formula, system, functional, remark, result
T2-MgAl2C2, "Be atom occupying an Al lattice site (Be_Al), at the defect's most favorable μ limit", r²SCAN with HSE06 band edges, -, ΔEf(q = 0) with the Fermi energy at the VBM 1.72 eV; ΔEf(q = -1) with the Fermi energy at the VBM 1.74 eV
hexagonal delafossite YCuO2, C atom occupying an O lattice site (C_O), r²SCAN with HSE06 band edges, further charges may be stable, unpaired-electron count n_unp at a net charge of 0 2; unpaired-electron count n_unp at a net charge of -1 1; unpaired-electron count n_unp at a net charge of -2 0.00